hexagonal carbon(0001) on zinc-blende silver iodide (110); r2SCAN+rVV10 (remark: this method failed a lab check: work of separation); ideal work of separation: 0.184 J/m²
tetragonal pentamolybdenum trisilicide (110) on orthorhombic tin sesquisulfide (001); r2SCAN+rVV10 (remark: this method failed a lab check: work of separation); ideal work of separation: 1.74 J/m²
trigonal Co$_{2}$AlSi$_{2}$(01-11) on tetragonal InGaAs$_{2}$(001) [zincblende (100)]; r2SCAN+rVV10 (remark: this method failed a lab check: work of separation); ideal work of separation: 1.43 J/m²
trigonal ThCu$_{2}$P$_{2}$(0001) on tetragonal barium titanate (100); r2SCAN+rVV10; ideal work of separation: 0.91 J/m²; d$_{min}$ (film–substrate): 2.04 Å; interface dipole barrier: 0.10 eV
rhombohedral nickel titanate (0001) on rhombohedral bismuth selenide (0001); r2SCAN+rVV10; ideal work of separation: 0.55 J/m²; d$_{min}$ (film–substrate): 2.63 Å; interface dipole barrier: 0.09 eV
tetragonal zirconium dihydride (112) on MgCu2-type YNi$_{2}$(100); r2SCAN+rVV10; ideal work of separation: 2.83 J/m²; d$_{min}$ (film–substrate): 2.19 Å; ΔΦ (ZrH$_{2}$ relative to YNi$_{2}$): 0.32 eV
orthorhombic Y$_{3}$Ge$_{4}$(001) on cubic lithium sulfide (111); r2SCAN+rVV10 (remark: this method failed a lab check: work of separation); ideal work of separation: 0.74 J/m²
tetragonal cadmium tin phosphide (101) on tetragonal cadmium tin arsenide (101), fit 3; r2SCAN+rVV10; work of separation W$_{sep}$: 1.46 J/m²; closest approach of atoms across the junction: 2.54 Å; interface dipole potential step: 0.11 eV